* AuCsH3 [I4/mmm, tetragonal]: r²SCAN conventional cell volume 375.3 Å³, number of formula units Z 4
* Cu6Mg5Sc [Cmmm, orthorhombic]: r²SCAN unit cell volume (Z = 2) 373.2 Å³
* MnCo3Se4 [Cm, monoclinic]: r²SCAN+rVV10 unit-cell volume (Z = 2) 349.0 Å³
* Sn5S6 [C2/m]: r²SCAN+rVV10 unit cell volume (Z = 2) 534.6 Å³
* Fe4PbSrO6 [Cmmm, orthorhombic]: GGA-PBE cell volume (24 atoms) 340.1 Å³
* Cu2MoO6 [P42/mnm]: r²SCAN+U cell volume V (18 atoms) 182.7 Å³
* PuIn2MnO8 [Cmmm, orthorhombic]: r²SCAN cell volume 294.7 Å³, number of atoms in the cell 24
* Pa2CdO6 [Immm, orthorhombic]: r²SCAN unit cell volume (18 atoms) 233.3 Å³
* Ag2BaSiSe2S2 [Fmm2, orthorhombic]: HSE conventional cell volume (32 atoms) 796.3 Å³
* Mg2AuAg [Fm-3m]: EAM (force field) unit cell volume 309.9 Å³, number of atoms in the cell 16, volume per atom 19.37 Å³
* BaAs [C2/m, monoclinic]: PET-OMAD-S (machine-learned potential) unit cell volume (8 atoms) 257.6 Å³, volume per atom 32.20 Å³
* Ti2PtAu [P4/mmm]: EAM (force field) unit cell volume 68.29 Å³, number of formula units Z 1
* Ca2LaZn [I4/mmm]: r²SCAN+rVV10 cell volume V (16 atoms) 533.6 Å³, volume per atom 33.35 Å³
* ZnLa2BaO5 [I4/mcm, tetragonal]: B3LYP volume of the unit cell (36 atoms) 571.7 Å³
* ErLiO2 [P21/c, monoclinic]: r²SCAN unit cell volume 199.4 Å³, number of atoms in the cell 16, volume per atom 12.46 Å³
* HfSiCSn [R3m, rhombohedral]: AM05 unit cell volume (hexagonal axes) 219.5 Å³, number of formula units Z 3
* NiAs-type IrSb: MS1 cell volume V (Z = 2) 76.78 Å³
* RuPC [Pmm2]: MACE-MPA-0 (machine-learned potential) volume of the unit cell (6 atoms) 68.05 Å³
* SnGePt2O8 [Immm]: BEEF-vdW unit-cell volume (24 atoms) 272.8 Å³
* HPbSeCl [C2/m, monoclinic]: r²SCAN+rVV10 cell volume V 388.6 Å³, number of formula units Z 4
* AlGaInAs3 [P3m1, trigonal]: PET-MAD-S 1.6+D3(BJ) (machine-learned potential) cell volume V 145.9 Å³, number of formula units Z 1
* PbGe8C [R3m]: GGA-PBEsol volume of the unit cell (hexagonal axes) 663.9 Å³, number of formula units Z 3
* PaSc2K2S6 [C2/m, monoclinic]: r²SCAN+rVV10 conventional cell volume 571.3 Å³, number of formula units Z 2
* AlZnAg2F7 [Imma, orthorhombic]: r²SCAN unit-cell volume (44 atoms) 555.3 Å³, volume per atom 12.62 Å³